{"formula": "Y₂Rh₅Ga₂Sb", "sg": "P4/mbm", "xc": "DFT (r2SCAN)", "remark": "metallic, and in good metals electrons carry most of the heat", "bulk/shear modulus ratio": 2.56, "longitudinal wave velocity [km/s]": 5.04, "transverse speed of sound [km/s]": 2.55, "average sound velocity [km/s]": 2.86, "Debye characteristic temperature [K]": 331, "amorphous limit of the lattice thermal conductivity [W/mK]": 0.85}
{"formula": "VMoSiGe3", "sg": "Cm", "xc": "r2SCAN+SOC", "electronic density of states near the Fermi level (within about 0.4 eV) [states/eV per atom]": 0.335}